PBEsol predicts that Mg3SnGe2Si2N8 [P1] has a volume of the conventional unit cell of 189.8 Å³ and a number of formula units Z of 1.

LDA gives Ag2CdSiS2Se2 [#42] a unit cell volume of 728.8 Å³ and a number of formula units Z of 4.